## rhombohedral SnNb3(PO4)6 in No. 146
DFT-r2SCAN results
ratio of bulk to shear moduli (K/G): 1.82
speed of sound (longitudinal): 5.85 km/s
shear sound velocity: 3.30 km/s
average sound speed v_avg: 3.67 km/s
Debye temperature TD: 450 K
glass limit of κ_lat: 1.2 W m-1 K-1

## tetragonal ytterbium chromium silicide (YbCr2Si2) in No. 139
DFT-r2SCAN results
remark: metallic, and in good metals electrons carry most of the heat
ratio of bulk to shear moduli (K/G): 1.38
speed of sound (longitudinal): 5.14 km/s
shear sound velocity: 3.12 km/s
average sound speed v_avg: 3.44 km/s
Debye temperature TD: 399 K
glass limit of κ_lat: 0.96 W m-1 K-1

## Sc2Zn2Al in P4/mbm
DFT-r2SCAN results
remark: metallic, and in good metals electrons carry most of the heat
ratio of bulk to shear moduli (K/G): 2.19
speed of sound (longitudinal): 5.51 km/s
shear sound velocity: 2.94 km/s
average sound speed v_avg: 3.28 km/s
Debye temperature TD: 370 K
glass limit of κ_lat: 0.91 W m-1 K-1

## orthorhombic titanium vanadium carbide (Ti3VC2) in No. 74
DFT-r2SCAN results
remark: metallic, and in good metals electrons carry most of the heat
ratio of bulk to shear moduli (K/G): 1.62
speed of sound (longitudinal): 8.69 km/s
shear sound velocity: 5.06 km/s
average sound speed v_avg: 5.61 km/s
Debye temperature TD: 718 K
glass limit of κ_lat: 1.9 W m-1 K-1

## triclinic potassium bismuth copper sulfide (KBiCu2S3) in No. 2
DFT-r2SCAN results
ratio of bulk to shear moduli (K/G): 2.16
speed of sound (longitudinal): 3.32 km/s
shear sound velocity: 1.78 km/s
average sound speed v_avg: 1.99 km/s
Debye temperature TD: 210 K
glass limit of κ_lat: 0.48 W m-1 K-1

## tetragonal lanthanum manganese antimonide (LaMnSb2) in No. 129
r2SCAN+rVV10 results
remark: metallic, and in good metals electrons carry most of the heat
ratio of bulk to shear moduli (K/G): 1.59
speed of sound (longitudinal): 4.20 km/s
shear sound velocity: 2.46 km/s
average sound speed v_avg: 2.72 km/s
Debye temperature TD: 272 K
glass limit of κ_lat: 0.57 W m-1 K-1

## hexagonal erbium copper germanide (ErCuGe) in No. 186
DFT-r2SCAN results
remark: metallic, and in good metals electrons carry most of the heat
ratio of bulk to shear moduli (K/G): 1.58
speed of sound (longitudinal): 4.47 km/s
shear sound velocity: 2.62 km/s
average sound speed v_avg: 2.91 km/s
Debye temperature TD: 329 K
glass limit of κ_lat: 0.78 W m-1 K-1

## rhombohedral Y-Fe-Co compound Y3Fe8Co in No. 166
DFT-r2SCAN results
remark: metallic, and in good metals electrons carry most of the heat
ratio of bulk to shear moduli (K/G): 2.04
speed of sound (longitudinal): 5.25 km/s
shear sound velocity: 2.86 km/s
average sound speed v_avg: 3.19 km/s
Debye temperature TD: 380 K
glass limit of κ_lat: 0.98 W m-1 K-1

## cubic Sc6Zn2CO in No. 225
DFT-r2SCAN results
remark: metallic, and in good metals electrons carry most of the heat
ratio of bulk to shear moduli (K/G): 1.24
speed of sound (longitudinal): 7.24 km/s
shear sound velocity: 4.51 km/s
average sound speed v_avg: 4.97 km/s
Debye temperature TD: 573 K
glass limit of κ_lat: 1.4 W m-1 K-1

## BaZrBi2 in R-3m
r2SCAN+rVV10 results
remark: metallic, and in good metals electrons carry most of the heat
ratio of bulk to shear moduli (K/G): 1.89
speed of sound (longitudinal): 3.28 km/s
shear sound velocity: 1.83 km/s
average sound speed v_avg: 2.04 km/s
Debye temperature TD: 187 K
glass limit of κ_lat: 0.37 W m-1 K-1

## orthorhombic zinc beryllium selenide (ZnBeSe2) in No. 31
DFT-r2SCAN results
ratio of bulk to shear moduli (K/G): 1.75
speed of sound (longitudinal): 5.08 km/s
shear sound velocity: 2.89 km/s
average sound speed v_avg: 3.22 km/s
Debye temperature TD: 354 K
glass limit of κ_lat: 0.83 W m-1 K-1

## tetragonal zirconium titanium platinum antimonide (Zr2TiPt4Sb4) in No. 121
DFT-r2SCAN results
ratio of bulk to shear moduli (K/G): 2.39
speed of sound (longitudinal): 4.44 km/s
shear sound velocity: 2.30 km/s
average sound speed v_avg: 2.57 km/s
Debye temperature TD: 271 K
glass limit of κ_lat: 0.63 W m-1 K-1

## tetragonal Ca-Al-Bi compound Ca5Al2Bi in No. 140
DFT-r2SCAN results
remark: metallic, and in good metals electrons carry most of the heat
ratio of bulk to shear moduli (K/G): 1.58
speed of sound (longitudinal): 4.33 km/s
shear sound velocity: 2.54 km/s
average sound speed v_avg: 2.82 km/s
Debye temperature TD: 266 K
glass limit of κ_lat: 0.53 W m-1 K-1

## orthorhombic Sr-Ga-Al compound Sr3Ga3Al8 in No. 71
DFT-r2SCAN results
remark: metallic, and in good metals electrons carry most of the heat
ratio of bulk to shear moduli (K/G): 1.63
speed of sound (longitudinal): 4.99 km/s
shear sound velocity: 2.90 km/s
average sound speed v_avg: 3.21 km/s
Debye temperature TD: 342 K
glass limit of κ_lat: 0.77 W m-1 K-1

## ZrNbNiP in P21/m
DFT-r2SCAN results
remark: metallic, and in good metals electrons carry most of the heat
ratio of bulk to shear moduli (K/G): 1.86
speed of sound (longitudinal): 6.69 km/s
shear sound velocity: 3.74 km/s
average sound speed v_avg: 4.17 km/s
Debye temperature TD: 497 K
glass limit of κ_lat: 1.3 W m-1 K-1

## ThCr2Si2-type LaCo2P2 in I4/mmm
DFT-r2SCAN results
remark: metallic, and in good metals electrons carry most of the heat
ratio of bulk to shear moduli (K/G): 1.93
speed of sound (longitudinal): 5.59 km/s
shear sound velocity: 3.10 km/s
average sound speed v_avg: 3.45 km/s
Debye temperature TD: 408 K
glass limit of κ_lat: 1.0 W m-1 K-1

## orthorhombic iron ruthenium phosphide (FeRuP2) in No. 26
DFT-r2SCAN results
remark: metallic, and in good metals electrons carry most of the heat
ratio of bulk to shear moduli (K/G): 1.63
speed of sound (longitudinal): 6.92 km/s
shear sound velocity: 4.02 km/s
average sound speed v_avg: 4.46 km/s
Debye temperature TD: 574 K
glass limit of κ_lat: 1.6 W m-1 K-1

## monoclinic Ba-Au-Ga compound BaAu2Ga5 in No. 12
DFT-r2SCAN results
remark: metallic, and in good metals electrons carry most of the heat
ratio of bulk to shear moduli (K/G): 2.55
speed of sound (longitudinal): 3.42 km/s
shear sound velocity: 1.74 km/s
average sound speed v_avg: 1.95 km/s
Debye temperature TD: 211 K
glass limit of κ_lat: 0.51 W m-1 K-1

## Mg5Zr in C2/m
DFT-r2SCAN results
remark: metallic, and in good metals electrons carry most of the heat
ratio of bulk to shear moduli (K/G): 1.86
speed of sound (longitudinal): 5.56 km/s
shear sound velocity: 3.11 km/s
average sound speed v_avg: 3.46 km/s
Debye temperature TD: 366 K
glass limit of κ_lat: 0.82 W m-1 K-1

## tetragonal TmB2C2 in No. 127
DFT-r2SCAN results
remark: metallic, and in good metals electrons carry most of the heat
ratio of bulk to shear moduli (K/G): 1.45
speed of sound (longitudinal): 7.15 km/s
shear sound velocity: 4.29 km/s
average sound speed v_avg: 4.74 km/s
Debye temperature TD: 660 K
glass limit of κ_lat: 1.9 W m-1 K-1

## orthorhombic V-Cr-Ru compound V4Cr3Ru in No. 47
DFT-r2SCAN results
remark: metallic, and in good metals electrons carry most of the heat
ratio of bulk to shear moduli (K/G): 1.78
speed of sound (longitudinal): 6.10 km/s
shear sound velocity: 3.46 km/s
average sound speed v_avg: 3.85 km/s
Debye temperature TD: 489 K
glass limit of κ_lat: 1.3 W m-1 K-1

## tetragonal Ca-Rh-Zn compound CaRh4Zn8 in No. 139
DFT-r2SCAN results
remark: metallic, and in good metals electrons carry most of the heat
ratio of bulk to shear moduli (K/G): 2.28
speed of sound (longitudinal): 4.85 km/s
shear sound velocity: 2.55 km/s
average sound speed v_avg: 2.85 km/s
Debye temperature TD: 341 K
glass limit of κ_lat: 0.89 W m-1 K-1

## monoclinic tantalum sulfide (TaS3) in No. 11
r2SCAN+rVV10 results
ratio of bulk to shear moduli (K/G): 1.68
speed of sound (longitudinal): 4.19 km/s
shear sound velocity: 2.41 km/s
average sound speed v_avg: 2.68 km/s
Debye temperature TD: 304 K
glass limit of κ_lat: 0.73 W m-1 K-1

## tetragonal chromium platinum antimonide (CrPt9Sb2) in No. 123
DFT-r2SCAN results
remark: metallic, and in good metals electrons carry most of the heat
ratio of bulk to shear moduli (K/G): 3.94
speed of sound (longitudinal): 3.99 km/s
shear sound velocity: 1.74 km/s
average sound speed v_avg: 1.96 km/s
Debye temperature TD: 232 K
glass limit of κ_lat: 0.65 W m-1 K-1

## Y5GaSe5 in C2/m
r2SCAN+rVV10 results
remark: metallic, and in good metals electrons carry most of the heat
ratio of bulk to shear moduli (K/G): 1.52
speed of sound (longitudinal): 4.72 km/s
shear sound velocity: 2.79 km/s
average sound speed v_avg: 3.09 km/s
Debye temperature TD: 310 K
glass limit of κ_lat: 0.65 W m-1 K-1

## rhombohedral CrF3·9H2O in No. 146
r2SCAN+U+rVV10 results
ratio of bulk to shear moduli (K/G): 6.44
speed of sound (longitudinal): 4.98 km/s
shear sound velocity: 1.79 km/s
average sound speed v_avg: 2.03 km/s
Debye temperature TD: 295 K
glass limit of κ_lat: 1.1 W m-1 K-1

## tetragonal Pd-Zn compound Pd3Zn in No. 139
DFT-r2SCAN results
remark: metallic, and in good metals electrons carry most of the heat
ratio of bulk to shear moduli (K/G): 4.15
speed of sound (longitudinal): 4.52 km/s
shear sound velocity: 1.93 km/s
average sound speed v_avg: 2.18 km/s
Debye temperature TD: 266 K
glass limit of κ_lat: 0.78 W m-1 K-1

## cubic Sc-Hf-Cu-Ga compound ScHfCuGa in No. 216
DFT-r2SCAN results
remark: metallic, and in good metals electrons carry most of the heat
ratio of bulk to shear moduli (K/G): 2.54
speed of sound (longitudinal): 4.51 km/s
shear sound velocity: 2.29 km/s
average sound speed v_avg: 2.57 km/s
Debye temperature TD: 294 K
glass limit of κ_lat: 0.75 W m-1 K-1

## orthorhombic Ca-Ni-Sn compound Ca3Ni6Sn5 in No. 71
DFT-r2SCAN results
remark: metallic, and in good metals electrons carry most of the heat
ratio of bulk to shear moduli (K/G): 2.08
speed of sound (longitudinal): 4.45 km/s
shear sound velocity: 2.41 km/s
average sound speed v_avg: 2.68 km/s
Debye temperature TD: 301 K
glass limit of κ_lat: 0.73 W m-1 K-1

## orthorhombic Rh-Pt-Al compound RhPt3Al2 in No. 26
DFT-r2SCAN results
remark: metallic, and in good metals electrons carry most of the heat
ratio of bulk to shear moduli (K/G): 3.01
speed of sound (longitudinal): 4.77 km/s
shear sound velocity: 2.29 km/s
average sound speed v_avg: 2.57 km/s
Debye temperature TD: 315 K
glass limit of κ_lat: 0.88 W m-1 K-1

## tetragonal La-Au-In compound LaAu5In in No. 119
DFT-r2SCAN results
remark: metallic, and in good metals electrons carry most of the heat
ratio of bulk to shear moduli (K/G): 4.25
speed of sound (longitudinal): 3.23 km/s
shear sound velocity: 1.37 km/s
average sound speed v_avg: 1.55 km/s
Debye temperature TD: 168 K
glass limit of κ_lat: 0.44 W m-1 K-1

## MgMn2GaO6 in P1
r2SCAN+U results
ratio of bulk to shear moduli (K/G): 2.25
speed of sound (longitudinal): 7.87 km/s
shear sound velocity: 4.16 km/s
average sound speed v_avg: 4.65 km/s
Debye temperature TD: 648 K
glass limit of κ_lat: 2.0 W m-1 K-1